First-principles data

When ScY₂Na₃Te₆ in C2/m is calculated with r2SCAN+rVV10, the effective electron mass in the b direction is 0.48 mₑ, the effective mass mn* for electrons 4° away from the a axis is 0.51 mₑ and the me* (4° from c*) is 0.81 mₑ.
We ran DFT-r2SCAN on yttrium disulfide in P2₁/c and found that its electron effective mass me* along the c direction is 0.33 mₑ, its effective electron mass in the b direction is 0.35 mₑ and its electron effective mass along a is 0.59 mₑ.
When KMgCl3 in P4/mbm is calculated with DFT-r2SCAN, the mn* parallel to the (001) plane is 0.44 mₑ and the electron effective mass me* along the c direction is 0.40 mₑ.
We ran DFT-r2SCAN on CoSi₃P₃ in P2₁ and found that its effective electron mass in the b direction is 0.47 mₑ, its conduction-band effective mass 18° off the bc-plane normal is 0.86 mₑ and its electron effective mass in a direction tilted 18 degrees from the c axis is 2.3 mₑ.